When MgPd3Au4 [C222] is calculated with DFT-r2SCAN, the energy above the convex hull is 17 meV atom⁻¹, the cohesive energy is 3.78 eV/atom, the DOS(E_F) is 0.34 per eV per atom, the bare Sommerfeld coefficient is 6.40 mJ/(mol K²), the D_calc is 14.38 g/cc and the ΔH_f (incl. SOC) is -0.320 eV/atom.
We ran DFT-r2SCAN on Y5Ag [P4/mmm, #123] and found that its energy above the convex hull is 49 meV atom⁻¹, its cohesive energy is 3.97 eV/atom, its DOS(E_F) is 0.97 per eV per atom, its bare Sommerfeld coefficient is 13.68 mJ/(mol K²) and its D_calc is 5.04 g/cc.